Simulation summary

orthorhombic Al6 Ca3 Pt5 (Pmmn) / r2SCAN / Ca 3d projected DOS at the Fermi level (states/eV per Ca atom) 0.33 / Pt 5d projected DOS at the Fermi level (states/eV per Pt atom) 0.22 / Al 3p projected DOS at the Fermi level (states/eV per Al atom) 0.47
NiCrN2 (I-42d) / r2SCAN / Ni 3d projected DOS at the Fermi level (states/eV per Ni atom) 0.42 / Cr 3d projected DOS at the Fermi level (states/eV per Cr atom) 0.36 / N 2p projected DOS at the Fermi level (states/eV per N atom) 0.12
Hf2TiNi2Pt2As4 (Pm) / r2SCAN / Hf 5d projected DOS at the Fermi level (states/eV per Hf atom) 0.28 / Ti 3d projected DOS at the Fermi level (states/eV per Ti atom) 0.64 / Ni 3d projected DOS at the Fermi level (states/eV per Ni atom) 0.34 / Pt 5d projected DOS at the Fermi level (states/eV per Pt atom) 0.12 / As 4s projected DOS at the Fermi level (states/eV per As atom) 0.011 / As 4p projected DOS at the Fermi level (states/eV per As atom) 0.11
Cr3Al (Pm-3n) / r2SCAN / Cr 3d projected DOS at the Fermi level (states/eV per Cr atom) 0.32 / Al 3p projected DOS at the Fermi level (states/eV per Al atom) 0.20
orthorhombic Mo1 Ta2 (Cmcm) / r2SCAN / Ta 5d projected DOS at the Fermi level (states/eV per Ta atom) 0.66 / Mo 4d projected DOS at the Fermi level (states/eV per Mo atom) 0.58
monoclinic As3 Ba2 In2 (C2/m) / r²SCAN+rVV10 / Ba 5d projected DOS at the Fermi level (states/eV per Ba atom) 0.048 / In 5s projected DOS at the Fermi level (states/eV per In atom) 0.050 / In 5p projected DOS at the Fermi level (states/eV per In atom) 0.024 / As 4s projected DOS at the Fermi level (states/eV per As atom) 0.007 / As 4p projected DOS at the Fermi level (states/eV per As atom) 0.073
Ca2InSbN (P4/mmm) / r2SCAN / Ca 3d projected DOS at the Fermi level (states/eV per Ca atom) 0.064 / In 5s projected DOS at the Fermi level (states/eV per In atom) 0.18 / In 5p projected DOS at the Fermi level (states/eV per In atom) 0.15 / Sb 5s projected DOS at the Fermi level (states/eV per Sb atom) 0.019 / Sb 5p projected DOS at the Fermi level (states/eV per Sb atom) 0.11 / N 2p projected DOS at the Fermi level (states/eV per N atom) 0.11
YbRu3B2 (P6/mmm) / r2SCAN / Yb 5d projected DOS at the Fermi level (states/eV per Yb atom) 0.21 / Yb 4f projected DOS at the Fermi level (states/eV per Yb atom) 1.87 / Ru 4d projected DOS at the Fermi level (states/eV per Ru atom) 1.13 / B 2p projected DOS at the Fermi level (states/eV per B atom) 0.13
orthorhombic Cu1 Hf1 Pd2 (Pmmn) / r2SCAN / Hf 5d projected DOS at the Fermi level (states/eV per Hf atom) 0.73 / Pd 4d projected DOS at the Fermi level (states/eV per Pd atom) 0.13 / Cu 3d projected DOS at the Fermi level (states/eV per Cu atom) 0.088
tetragonal Cu1 Ga2 Ir2 Mn1 Ti2 (P-4m2) / r2SCAN / Ti 3d projected DOS at the Fermi level (states/eV per Ti atom) 0.47 / Mn 3d projected DOS at the Fermi level (states/eV per Mn atom) 0.45 / Ir 5d projected DOS at the Fermi level (states/eV per Ir atom) 0.18 / Cu 3d projected DOS at the Fermi level (states/eV per Cu atom) 0.11 / Ga 4s projected DOS at the Fermi level (states/eV per Ga atom) 0.013 / Ga 4p projected DOS at the Fermi level (states/eV per Ga atom) 0.14
Mn2Pd3Cu2 (C2/m) / r2SCAN / Mn 3d projected DOS at the Fermi level (states/eV per Mn atom) 0.23 / Pd 4d projected DOS at the Fermi level (states/eV per Pd atom) 0.23 / Cu 3d projected DOS at the Fermi level (states/eV per Cu atom) 0.12
AuSnTe3 (P-1) / r²SCAN+rVV10 / Au 5d projected DOS at the Fermi level (states/eV per Au atom) 0.088 / Sn 5s projected DOS at the Fermi level (states/eV per Sn atom) 0.034 / Sn 5p projected DOS at the Fermi level (states/eV per Sn atom) 0.050 / Te 5s projected DOS at the Fermi level (states/eV per Te atom) 0.010 / Te 5p projected DOS at the Fermi level (states/eV per Te atom) 0.24
tetragonal B2 Hf2 Ru1 (P4/mbm) / r2SCAN / Hf 5d projected DOS at the Fermi level (states/eV per Hf atom) 0.34 / Ru 4d projected DOS at the Fermi level (states/eV per Ru atom) 0.39 / B 2p projected DOS at the Fermi level (states/eV per B atom) 0.090
monoclinic Au1 Nb2 Se6 (C2/m) / r²SCAN+rVV10 / Au 5d projected DOS at the Fermi level (states/eV per Au atom) 0.25 / Nb 4d projected DOS at the Fermi level (states/eV per Nb atom) 0.50 / Se 4p projected DOS at the Fermi level (states/eV per Se atom) 0.27
tetragonal Mg1 Ni4 P3 (P4/mmm) / r2SCAN / Ni 3d projected DOS at the Fermi level (states/eV per Ni atom) 0.63 / P 3p projected DOS at the Fermi level (states/eV per P atom) 0.39
hexagonal Au3 Pd3 Zn2 (P-62m) / r2SCAN / Pd 4d projected DOS at the Fermi level (states/eV per Pd atom) 0.18 / Au 5d projected DOS at the Fermi level (states/eV per Au atom) 0.091 / Zn 3d projected DOS at the Fermi level (states/eV per Zn atom) 0.005
tetragonal Cr3 Ni12 V1 (P4/mmm) / r2SCAN / V 3d projected DOS at the Fermi level (states/eV per V atom) 0.72 / Cr 3d projected DOS at the Fermi level (states/eV per Cr atom) 1.26 / Ni 3d projected DOS at the Fermi level (states/eV per Ni atom) 0.70
orthorhombic Au1 Ga3 La2 (Fmmm) / r2SCAN / La 5d projected DOS at the Fermi level (states/eV per La atom) 0.97 / La 4f projected DOS at the Fermi level (states/eV per La atom) 0.088 / Au 5d projected DOS at the Fermi level (states/eV per Au atom) 0.093 / Ga 4s projected DOS at the Fermi level (states/eV per Ga atom) 0.009 / Ga 4p projected DOS at the Fermi level (states/eV per Ga atom) 0.48
tetragonal Cu1 Ni2 V1 (P4/mmm) / r2SCAN / V 3d projected DOS at the Fermi level (states/eV per V atom) 1.36 / Ni 3d projected DOS at the Fermi level (states/eV per Ni atom) 0.80 / Cu 3d projected DOS at the Fermi level (states/eV per Cu atom) 0.24
rhombohedral Ni1 Pd2 Sn4 (R-3m) / r2SCAN / Ni 3d projected DOS at the Fermi level (states/eV per Ni atom) 0.43 / Pd 4d projected DOS at the Fermi level (states/eV per Pd atom) 0.17 / Sn 5s projected DOS at the Fermi level (states/eV per Sn atom) 0.058 / Sn 5p projected DOS at the Fermi level (states/eV per Sn atom) 0.30
SrNi4In6 (I-42m) / r2SCAN / Sr 4d projected DOS at the Fermi level (states/eV per Sr atom) 0.39 / Ni 3d projected DOS at the Fermi level (states/eV per Ni atom) 0.55 / In 5s projected DOS at the Fermi level (states/eV per In atom) 0.035 / In 5p projected DOS at the Fermi level (states/eV per In atom) 0.39
hexagonal Ca1 Rh3 Zn2 (P6/mmm) / r2SCAN / Ca 3d projected DOS at the Fermi level (states/eV per Ca atom) 0.093 / Rh 4d projected DOS at the Fermi level (states/eV per Rh atom) 1.44 / Zn 3d projected DOS at the Fermi level (states/eV per Zn atom) 0.041
orthorhombic Cu3 Sc1 Y1 (Cmcm) / r2SCAN / Y 4d projected DOS at the Fermi level (states/eV per Y atom) 0.88 / Sc 3d projected DOS at the Fermi level (states/eV per Sc atom) 1.23 / Cu 3d projected DOS at the Fermi level (states/eV per Cu atom) 0.074
orthorhombic C1 Ge1 Ta3 (Cmcm) / r2SCAN / Ta 5d projected DOS at the Fermi level (states/eV per Ta atom) 0.50 / Ge 4s projected DOS at the Fermi level (states/eV per Ge atom) 0.009 / Ge 4p projected DOS at the Fermi level (states/eV per Ge atom) 0.11 / C 2p projected DOS at the Fermi level (states/eV per C atom) 0.11